Simulation summary

crystal	space group	case	method	result
Fe₂Ni	Pnma, no. 62	-	r2SCAN	⟨V_Bader⟩(Fe) 11.2 Å^3; ⟨V_Bader⟩(Ni) 12.0 Å^3
CsHSO4	P21/c	-	r2SCAN	upper limit of the phonon spectrum 3039 1/cm; frequency of the highest longitudinal optical (LO) mode at the Γ point 3039 1/cm; first moment of the normalized phonon density of states 614 1/cm; Debye temp. (from avg. phonon frequency) 1178 K; width of the largest phonon bandgap 1577 1/cm; zero-point energy correction 114.2 meV atom⁻¹
Co₄CuTi₃	R-3m, no. 166	-	r2SCAN	single-crystal elastic constant C11 285 GPa; single-crystal elastic constant C12 114 GPa; single-crystal elastic constant C13 105 GPa; single-crystal elastic constant C33 283 GPa; single-crystal elastic constant C44 74.0 GPa; single-crystal elastic constant C14 -16.8 GPa
InNaTe	Cmcm, no. 63	-	r2SCAN+rVV10	calculated direct gap Eg,dir with spin-orbit coupling included 0.22 eV
Ca₂N₂P₂SnZr	P2/m, no. 10	-	revTPSS	calculated bandgap 0.0 eV
C₃SiV₆	P2₁/m, no. 11	-	r2SCAN	middle principal plasma frequency normalised by the highest 0.88; flat-surface solar absorptance 42 %; luminous transmittance in daylight (10 nm film) 21 %; −ε1/ε2 at 633 nm 0.01; spectral reflectance at 633 nm 57 %; 633 nm reflectivity contrast between light polarizations 2 points
NaRbS₃Si	P-1, no. 2	-	r2SCAN+rVV10	mean atomic volume 26 Å3/atom
BaF₆Sn₂	C2/c, no. 15	free carriers (electrons)	r2SCAN + SOC	thermopower at 300 K for a doping level of 1e+18 cm⁻³ -647 uV/K; thermopower at 300 K for a doping level of 1e+19 cm⁻³ -449 uV/K; thermopower at 300 K for a doping level of 1e+20 cm⁻³ -256 uV/K; thermopower at 300 K for a doping level of 1e+21 cm⁻³ -85 uV/K
HfSc₂Zn₃	P-3m1, no. 164	-	r2SCAN	ρλ product along the least favorable axis 19.1 ×10⁻¹⁶ Ω m²
CdNb2O6	C2/m	-	PBEsol	lowest zone-center optical phonon frequency (negative if imaginary) 84.74 1/cm
MgSe₂Zn	Pmn2₁, no. 31	-	r2SCAN+rVV10	K/G 2.65; longitudinal acoustic velocity 4.54 km s⁻¹; S-wave velocity VS 2.28 km s⁻¹; average speed of sound 2.55 km s⁻¹; Debye temp. 263 K; minimum lattice contribution to the thermal conductivity 0.61 W/m-K
Y4ON3	Pm-3m	-	r2SCAN	K0 170 GPa